Simulation summary

SrMg2Au2Si2 (R-3m); rMS-RPBEl; volume of the conventional unit cell (hexagonal axes, Z = 3): 440.9 Å³
NaIn2Cl3 (C2/m); PET-OMat-S (machine-learned potential); volume of the conventional unit cell: 359.6 Å³; number of formula units Z: 2; volume per atom: 29.97 Å³
half-Heusler LaPdBi; r2SCAN+rVV10; volume of the conventional unit cell (Z = 4): 326.9 Å³; volume per atom: 27.24 Å³
MgPt2 (I4/mcm, tetragonal); DFT-PBE; volume of the conventional unit cell: 193.9 Å³; number of formula units Z: 4
HfNbN2 (P63/mmc, hexagonal); optPBE-vdW; volume of the conventional unit cell (Z = 2): 90.57 Å³; volume per atom: 11.32 Å³
CoRuCu4 (R-3m); DFT-PBEsol; volume of the conventional unit cell (hexagonal axes, Z = 3): 251.7 Å³
NaTlTeSe4 (Cm, monoclinic); MACE-MPA-0 (machine-learned potential); volume of the conventional unit cell (Z = 2): 427.0 Å³
BaBi2O6 (P-31m, trigonal); DFT (r2SCAN); volume of the conventional unit cell (Z = 1): 157.3 Å³; volume per atom: 17.48 Å³
ytterbium oxybromide (YbOBr) (P4/nmm, tetragonal); sX-LDA; volume of the conventional unit cell: 110.1 Å³; number of formula units Z: 2
YSc4 (I4/mmm); PET-OMAD-S (machine-learned potential); volume of the conventional unit cell (10 atoms): 249.3 Å³
ScSbTe3 (P2/m, monoclinic); PBE+D3(BJ); volume of the conventional unit cell (10 atoms): 302.4 Å³
TiNiSi-type TiPtGe; DFT (r2SCAN); volume of the conventional unit cell (12 atoms): 186.8 Å³